{"formula": "Ga2 Sc1 Y1", "sg": "Amm2", "xc": "DFT-r2SCAN", "CIE L*": 74, "CIE a*": 0.00, "b*": 7, "C* (CIELAB color)": 7}
{"formula": "As2 Sc6 Se1 Te3", "sg": "C2/m", "xc": "DFT-r2SCAN", "CIE L*": 60, "CIE a*": 0.00, "b*": 0.00, "C* (CIELAB color)": 0.00}
{"formula": "Co1 P8 W1", "sg": "P-31c", "xc": "DFT-r2SCAN", "CIE L*": 75, "CIE a*": 1, "b*": 1, "C* (CIELAB color)": 1}
{"formula": "Co1 Fe1 Ni1 V1", "sg": "Pmmm", "xc": "DFT-r2SCAN", "CIE L*": 85, "CIE a*": -2, "b*": 3, "C* (CIELAB color)": 4}
{"formula": "Ca3 Ni2 Zn9", "sg": "Immm", "xc": "DFT-r2SCAN", "CIE L*": 84, "CIE a*": -1, "b*": 3, "C* (CIELAB color)": 3}
{"formula": "Ni1 Sc1 Sn2", "sg": "Cmcm", "xc": "DFT-r2SCAN", "CIE L*": 77, "CIE a*": 1, "b*": -2, "C* (CIELAB color)": 2}
{"formula": "Y2Ni3Ge4", "sg": "Cmce", "xc": "DFT-r2SCAN", "CIE L*": 76, "CIE a*": 4, "b*": 4, "C* (CIELAB color)": 6}
{"formula": "Mg2 Pd2 Zn1", "sg": "Immm", "xc": "DFT-r2SCAN", "CIE L*": 81, "CIE a*": -1, "b*": 3, "C* (CIELAB color)": 3}
{"formula": "Hf2NiAs", "sg": "P21/m", "xc": "DFT-r2SCAN", "CIE L*": 71, "CIE a*": 3, "b*": 3, "C* (CIELAB color)": 4}
{"formula": "Ge2 La3 Zn3", "sg": "Cmcm", "xc": "DFT-r2SCAN", "CIE L*": 74, "CIE a*": 0.00, "b*": 2, "C* (CIELAB color)": 2}
{"formula": "Al1 Ca2 Ir2 Mg1", "sg": "Ibam", "xc": "DFT-r2SCAN", "CIE L*": 80, "CIE a*": 1, "b*": 3, "C* (CIELAB color)": 4}
{"formula": "SrZn2Si2", "sg": "P21/m", "xc": "DFT-r2SCAN", "CIE L*": 76, "CIE a*": 2, "b*": -7, "C* (CIELAB color)": 7}
{"formula": "Al2 Pu1 Si2", "sg": "Imma", "xc": "DFT-r2SCAN", "CIE L*": 82, "CIE a*": 0.00, "b*": 2, "C* (CIELAB color)": 2}
{"formula": "Fe3 Ge1", "sg": "I4/mmm", "xc": "DFT-r2SCAN", "CIE L*": 76, "CIE a*": 4, "b*": 1, "C* (CIELAB color)": 4}
{"formula": "Fe3 Ge2 Zr1", "sg": "P6_3/mmc", "xc": "DFT-r2SCAN", "CIE L*": 78, "CIE a*": 2, "b*": 7, "C* (CIELAB color)": 7}
{"formula": "Ni5 Si3 Sr1", "sg": "Cmcm", "xc": "DFT-r2SCAN", "CIE L*": 80, "CIE a*": 1, "b*": 6, "C* (CIELAB color)": 6}
{"formula": "MgSc2Hf3N6", "sg": "C2/m", "xc": "DFT-r2SCAN", "CIE L*": 45, "CIE a*": 60, "b*": 9, "C* (CIELAB color)": 61}
{"formula": "NbAuGa2", "sg": "P4/mmm", "xc": "DFT-r2SCAN", "CIE L*": 74, "CIE a*": 0.00, "b*": 0.00, "C* (CIELAB color)": 0.00}
{"formula": "Al2 Pd8 Sc1", "sg": "Immm", "xc": "DFT-r2SCAN", "CIE L*": 79, "CIE a*": 3, "b*": -2, "C* (CIELAB color)": 3}
{"formula": "LaIrC", "sg": "P42/mmc", "xc": "DFT-r2SCAN", "CIE L*": 75, "CIE a*": 3, "b*": 11, "C* (CIELAB color)": 12}
{"formula": "Ir2 La4 Te1", "sg": "R-3m", "xc": "r²SCAN+rVV10", "CIE L*": 64, "CIE a*": 5, "b*": -10, "C* (CIELAB color)": 11}
{"formula": "Al3 Pt12 Sb1", "sg": "P4/mmm", "xc": "DFT-r2SCAN", "CIE L*": 83, "CIE a*": 0.00, "b*": 0.00, "C* (CIELAB color)": 0.00}
{"formula": "Nb5 Pt1 Ta2", "sg": "I4/mmm", "xc": "DFT-r2SCAN", "CIE L*": 84, "CIE a*": 1, "b*": 4, "C* (CIELAB color)": 4}
{"formula": "LaGa2Al3", "sg": "C2/m", "xc": "DFT-r2SCAN", "CIE L*": 85, "CIE a*": 1, "b*": 0.00, "C* (CIELAB color)": 1}